T2-Al2MgC2, +2% strain applied along the [11-20] axis by mBJ -> electron effective mass 0.40 m0